Calculations on the titanium tungsten carbide Ti3WC4 [R-3m] with GGA-PBEsol yield a unit cell volume (hexagonal axes) of 239.0 Å³, a number of atoms in the cell of 24 and a volume per atom of 9.960 Å³.
With rVV10, we obtain for karrooite (MgTi2O5) [Cmcm] a unit-cell volume of 374.7 Å³ and a number of atoms in the cell of 32.
With r2SCAN+rVV10, we obtain for Zr3Si3TeSe2 [Pmmn] a volume of the conventional unit cell (Z = 2) of 358.9 Å³.
With BLYP, we obtain for bismuth selenoiodide [Pnma] (remark: it relaxed far from the starting structure) a cell volume V (12 atoms) of 673.2 Å³ and a volume per atom of 56.10 Å³.
With DFT-LDA, we obtain for intermetallic Ga3Pt [Pm-3n] a unit cell volume of 120.3 Å³, a number of formula units Z of 2 and a volume per atom of 15.03 Å³.
Calculations on TlSeS [P2_1/c] with PET-OMat-S (machine-learned potential) yield a unit cell volume (Z = 4) of 368.8 Å³.
Calculations on Sr2MnRh4As3 [P-4m2] with r2SCAN meta-GGA yield a unit cell volume of 184.9 Å³ and a number of atoms in the cell of 10.
With PET-OMat-S (machine-learned potential), we obtain for the strontium silver telluride SrAg2Te2 [P-3m1] a volume of the conventional unit cell (Z = 1) of 149.3 Å³.